DFT results

formula; space group; case; functional; phonon frequency below which 50% of the heat is carried [cm^-1]; phonon frequency below which 90% of the heat is carried [cm^-1]
RuTeSe; P2₁3, no. 198; at 300 K; DFT-r2SCAN; 75; 158
manganese hafnium telluride Mn₂HfTe₄; C2/m, no. 12; at 600 K; r²SCAN+rVV10; 36; 103
Ir5Sn7; I4mm; at 300 K; DFT-r2SCAN; 39; 99
CeTeCl; P4/nmm, no. 129; at 600 K; r²SCAN+rVV10; 65; 185